When orthorhombic Fe3Ge2Mn3 in Pmmn, #59 (2 + 2 superlattice) is calculated with DFT (PBEsol) (remark: doubtful), the average distance d_avg from Mn to the 8 nearest atoms is 2.451 Å.